* ScHf3C4 in #10: r2SCAN meta-GGA net magnetic moment 0.00 μB per formula unit
* Fe5Ir7 in #65: r2SCAN meta-GGA magnetic moment 2.18 μB per formula unit
* double perovskite Ba2MgMoO6: DFT (PBE) total magnetic moment 0.00 μB/formula unit
* Fe2Mo in #194: LAK magnetic moment 5.38 μB per formula unit
* Mn2ZrWO8 in #65: HISS (remark: not the ground state) total magnetic moment 8.00 μB/formula unit
* Zr3Co in Cmcm: r2SCAN meta-GGA net moment 0.00 μB/formula unit
* Li3MnPt4Sn4 in P-43m: r2SCAN+rVV10 (remark: not the ground state) magnetic moment 3.93 μB/formula unit
* Na2PtSb2 in #65: r2SCAN+rVV10 net moment per formula unit 0.00 μB
* SrTiOsO6 in #5: r2SCAN meta-GGA total magnetic moment 0.00 μB per formula unit
* ZnGaSbTe in #1: r2SCAN+rVV10 net moment 0.00 μB/formula unit
* Na2MnI6 in Fm-3m: HSE06 hybrid DFT (remark: another spin order may be lower) net magnetic moment 3.04 μB per formula unit
* SrPbO3 in #167: r2SCAN meta-GGA net magnetic moment 0.00 μB/formula unit